First-principles data

- SnNTe (P2<sub>1</sub>/c): r2SCAN+rVV10 mean net atomic charge of Sn from Bader analysis 0.69 e, mean net atomic charge of N from Bader analysis -0.03 e, mean net atomic charge of Te from Bader analysis -0.67 e